TiGeO$_{4}$ in I$\bar{4}$m2, #119; HSE06 (remark: doubtful: it includes the strain energy of another functional's geometry); total energy with respect to the C2/m configuration with 25% unlike-atom pairs: 1.604 meV atom⁻¹